According to r2SCAN with HSE06 band edges, antimony incorporated on the tin sublattice (SbSn) in Cu2ZnSnSe3S (P1, No. 1) has a 0–0 transition energy for hole capture starting from charge state 0 of 0.55 eV, a Franck-Condon shift d_FC for capture of a hole by a center of charge 0 of 0.11 eV, an average phonon energy for hole capture in charge state 0 of 21 meV, a Huang–Rhys factor (lower bound) for hole capture in the 0 charge state of 5.4, a classical barrier for nonradiative hole capture in charge state 0 of 0.43 eV and a luminescence peak if a centre of charge 0 captures a hole radiatively of 0.44 eV.

According to r2SCAN+rVV10 with HSE06 band edges, Zn vacancy in MgZnSe2 (Pmn21) has a zero-phonon energy for electron capture at a centre of charge -1 of 1.41 eV, a relaxation energy E_rel (electron capture, initial charge -1) of 0.51 eV, a mean energy of the phonons coupled to electron capture by a center of charge -1 of 22 meV, a lower limit of the Huang-Rhys parameter for electron capture at q = -1 of 23.1, a classical barrier for nonradiative electron capture in the -1 charge state of 0.39 eV and a vertical emission energy for radiative electron capture by the -1 state of 0.90 eV.